Computed values

Calculations on Eu2CdTl [Fm-3m] with r2SCAN meta-GGA yield a reflectance dip wavelength of 670 nm and a R at the reflectance dip of 52 %. Calculations on the calcium silver silicide CaAgSi [No. 187] with r2SCAN meta-GGA yield a reflectance dip wavelength of 500 nm and a R at the reflectance dip of 47 %. With r2SCAN meta-GGA, we obtain for the barium copper arsenide BaCu<sub>6</sub>As<sub>4</sub> [No. 139] a reflectance dip wavelength of 520 nm and a R at the reflectance dip of 15 %. Calculations on Y2AgSe [R-3m] with r2SCAN+rVV10 yield a reflectance dip wavelength of 580 nm and a R at the reflectance dip of 29 %. With r2SCAN+rVV10, we obtain for the lanthanum gallium nitride La<sub>3</sub>GaN [No. 221] a reflectance dip wavelength of 520 nm and a R at the reflectance dip of 49 %. Calculations on Zr<sub>3</sub>Ag intermetallic [No. 223] with r2SCAN meta-GGA yield a reflectance dip wavelength of 460 nm and a R at the reflectance dip of 60 %. Calculations on HfNiPtAl intermetallic [No. 216] with r2SCAN meta-GGA yield a reflectance dip wavelength of 660 nm and a R at the reflectance dip of 31 %. Calculations on Sc6Au2ON [Fm-3m] with r2SCAN meta-GGA yield a reflectance dip wavelength of 410 nm and a R at the reflectance dip of 22 %.